{"compound": "Ca2Pd4SnSi3", "space_group": "No. 115", "method": "r2SCAN", "unit-cell volume [Å³]": 185.5, "number of formula units Z": 1}
{"compound": "Mg3Ir4Sn", "space_group": "No. 47", "method": "r2SCAN", "cell volume [Å³]": 122.0, "number of atoms in the cell": 8}